Computed values

We ran r²SCAN on Si4S7O (P1) and found that its lowest optical-branch frequency at the BZ center (negative for an imaginary mode) is 60.14 cm⁻¹. When ZrFeNiSi2 (I-4m2) is calculated with MACE-MPA-0 (machine-learned potential), the lowest optical-branch frequency at the BZ center (negative for an imaginary mode) is 123.2 cm⁻¹. When Si-III (+0.5% equibiaxial strain in (110)) is calculated with SCC-DFTB (tight binding), the lowest optical-branch frequency at the BZ center (negative for an imaginary mode) is 171.0 cm⁻¹. We ran HSE06 on CoSnF6 (R-3) and found that its lowest optical-branch frequency at the BZ center (negative for an imaginary mode) is 86.41 cm⁻¹.